1. GaHf₃Mn₂ (space group P4/mmm, no. 123): DFT-r2SCAN average QTAIM atomic volume of Hf 14.7 Å^3, average QTAIM atomic volume of Mn 17.4 Å^3, average QTAIM atomic volume of Ga 19.9 Å^3
2. MgAg9Zn2 (space group P4/mmm): DFT-r2SCAN average QTAIM atomic volume of Mg 6.1 Å^3, average QTAIM atomic volume of Ag 18.7 Å^3, average QTAIM atomic volume of Zn 13.9 Å^3
3. SrRh6Bi4 (space group P-6m2): DFT-r2SCAN average QTAIM atomic volume of Sr 18.3 Å^3, average QTAIM atomic volume of Rh 19.2 Å^3, average QTAIM atomic volume of Bi 21.5 Å^3
4. OsTc2O8 (space group P-3m1): r2SCAN+rVV10 average QTAIM atomic volume of Os 12.0 Å^3, average QTAIM atomic volume of Tc 11.5 Å^3, average QTAIM atomic volume of O 14.9 Å^3
5. FeLaO₃ (space group P4mm, no. 99): r2SCAN+U average QTAIM atomic volume of La 18.1 Å^3, average QTAIM atomic volume of Fe 6.8 Å^3, average QTAIM atomic volume of O 11.9 Å^3
6. LaO₇Sr₂Ti₂ (space group Cm, no. 8): r2SCAN+U average QTAIM atomic volume of Sr 16.1 Å^3, average QTAIM atomic volume of La 18.6 Å^3, average QTAIM atomic volume of Ti 7.1 Å^3, average QTAIM atomic volume of O 13.3 Å^3
7. Ac2B4O9 (space group P-1): DFT-r2SCAN average QTAIM atomic volume of Ac 20.6 Å^3, average QTAIM atomic volume of B 1.3 Å^3, average QTAIM atomic volume of O 13.2 Å^3
8. FeIr₂Rh (space group P4/mmm, no. 123): DFT-r2SCAN average QTAIM atomic volume of Fe 9.4 Å^3, average QTAIM atomic volume of Rh 13.1 Å^3, average QTAIM atomic volume of Ir 15.9 Å^3
9. Co₄Si₄Y₃ (space group Immm, no. 71): DFT-r2SCAN average QTAIM atomic volume of Y 14.5 Å^3, average QTAIM atomic volume of Co 16.1 Å^3, average QTAIM atomic volume of Si 17.7 Å^3
10. SnY₂Zn₃ (space group Pmm2, no. 25): DFT-r2SCAN average QTAIM atomic volume of Y 16.9 Å^3, average QTAIM atomic volume of Zn 21.3 Å^3, average QTAIM atomic volume of Sn 30.3 Å^3
11. BaCu₃H₂O₁₀V₂ (space group P-1, no. 2): r2SCAN+U average QTAIM atomic volume of Ba 25.0 Å^3, average QTAIM atomic volume of Cu 8.9 Å^3, average QTAIM atomic volume of V 7.5 Å^3, average QTAIM atomic volume of O 14.1 Å^3, average QTAIM atomic volume of H 1.3 Å^3
12. Fe₃Ir (space group P2/m, no. 10): DFT-r2SCAN average QTAIM atomic volume of Fe 11.1 Å^3, average QTAIM atomic volume of Ir 17.9 Å^3
13. CoPt12Cu3 (space group P4/mmm): DFT-r2SCAN average QTAIM atomic volume of Co 9.6 Å^3, average QTAIM atomic volume of Pt 16.0 Å^3, average QTAIM atomic volume of Cu 9.9 Å^3
14. LaCeBr6 (space group Amm2): r2SCAN+rVV10 average QTAIM atomic volume of La 20.9 Å^3, average QTAIM atomic volume of Ce 20.3 Å^3, average QTAIM atomic volume of Br 33.7 Å^3
15. CsF₁₂Mo₃Rb₂ (space group R-3m, no. 166): r2SCAN+U average QTAIM atomic volume of Cs 32.1 Å^3, average QTAIM atomic volume of Rb 30.8 Å^3, average QTAIM atomic volume of Mo 13.0 Å^3, average QTAIM atomic volume of F 16.6 Å^3
16. Au₄InMg₃ (space group P4/mmm, no. 123): DFT-r2SCAN average QTAIM atomic volume of Mg 5.7 Å^3, average QTAIM atomic volume of Au 27.4 Å^3, average QTAIM atomic volume of In 17.6 Å^3
17. C₈H₁₁N₃O₆S (space group P-1, no. 2): r2SCAN+rVV10 average QTAIM atomic volume of C 8.7 Å^3, average QTAIM atomic volume of H 3.5 Å^3, average QTAIM atomic volume of O 17.3 Å^3, average QTAIM atomic volume of N 16.8 Å^3, average QTAIM atomic volume of S 5.1 Å^3
18. CaCl₆InTl (space group P-31c, no. 163): r2SCAN+rVV10 average QTAIM atomic volume of Tl 32.7 Å^3, average QTAIM atomic volume of Ca 13.2 Å^3, average QTAIM atomic volume of In 13.6 Å^3, average QTAIM atomic volume of Cl 34.1 Å^3
19. AuGaY (space group Imm2, no. 44): DFT-r2SCAN average QTAIM atomic volume of Y 15.5 Å^3, average QTAIM atomic volume of Au 27.2 Å^3, average QTAIM atomic volume of Ga 19.0 Å^3
20. GaZn₂Zr₂ (space group C2/m, no. 12): DFT-r2SCAN average QTAIM atomic volume of Zr 16.5 Å^3, average QTAIM atomic volume of Zn 18.5 Å^3, average QTAIM atomic volume of Ga 19.3 Å^3
21. Ba₄CaH₁₀ (space group R-3m, no. 166): DFT-r2SCAN average QTAIM atomic volume of Ba 28.9 Å^3, average QTAIM atomic volume of Ca 15.4 Å^3, average QTAIM atomic volume of H 15.9 Å^3
22. C₂₈H₂₀Cl₈N₄O₁₀ (space group P-1, no. 2): r2SCAN+rVV10 average QTAIM atomic volume of C 9.4 Å^3, average QTAIM atomic volume of H 6.1 Å^3, average QTAIM atomic volume of O 16.0 Å^3, average QTAIM atomic volume of N 7.0 Å^3, average QTAIM atomic volume of Cl 29.1 Å^3
23. AgO₆PtTe (space group C2/c, no. 15): DFT-r2SCAN average QTAIM atomic volume of Ag 15.8 Å^3, average QTAIM atomic volume of Pt 12.4 Å^3, average QTAIM atomic volume of Te 9.0 Å^3, average QTAIM atomic volume of O 12.6 Å^3
24. Cr₂H₆In₃KO₁₄ (space group R-3m, no. 166): DFT-r2SCAN average QTAIM atomic volume of K 18.9 Å^3, average QTAIM atomic volume of In 11.5 Å^3, average QTAIM atomic volume of Cr 7.3 Å^3, average QTAIM atomic volume of O 16.5 Å^3, average QTAIM atomic volume of H 2.1 Å^3
25. C₁₁H₈O₃ (space group P-1, no. 2): r2SCAN+rVV10 average QTAIM atomic volume of C 9.1 Å^3, average QTAIM atomic volume of H 6.1 Å^3, average QTAIM atomic volume of O 16.4 Å^3
26. CNO₂Y₄ (space group I4/mmm, no. 139): DFT-r2SCAN average QTAIM atomic volume of Y 13.6 Å^3, average QTAIM atomic volume of C 18.9 Å^3, average QTAIM atomic volume of O 13.9 Å^3, average QTAIM atomic volume of N 16.4 Å^3
27. C2H2N10Rb2 (space group P21/c): r2SCAN+rVV10 average QTAIM atomic volume of Rb 26.4 Å^3, average QTAIM atomic volume of C 5.2 Å^3, average QTAIM atomic volume of N 13.2 Å^3, average QTAIM atomic volume of H 3.4 Å^3
28. GeRu₄Ti₃ (space group Pmmm, no. 47): DFT-r2SCAN average QTAIM atomic volume of Ti 8.9 Å^3, average QTAIM atomic volume of Ru 18.3 Å^3, average QTAIM atomic volume of Ge 13.3 Å^3
29. Ag₆AtCl₅ (space group C2/m, no. 12): DFT-r2SCAN average QTAIM atomic volume of Ag 19.9 Å^3, average QTAIM atomic volume of At 35.7 Å^3, average QTAIM atomic volume of Cl 24.1 Å^3
30. Cu2OF2 (space group Ibam): r2SCAN+U average QTAIM atomic volume of Cu 10.1 Å^3, average QTAIM atomic volume of O 10.6 Å^3, average QTAIM atomic volume of F 12.5 Å^3
31. BrSe₂U (space group Cmcm, no. 63): r2SCAN+rVV10 average QTAIM atomic volume of U 19.1 Å^3, average QTAIM atomic volume of Se 28.5 Å^3, average QTAIM atomic volume of Br 30.5 Å^3
32. LaAgSnTe3 (space group Cmcm): r2SCAN+rVV10 average QTAIM atomic volume of Ag 22.4 Å^3, average QTAIM atomic volume of La 23.0 Å^3, average QTAIM atomic volume of Sn 26.6 Å^3, average QTAIM atomic volume of Te 38.5 Å^3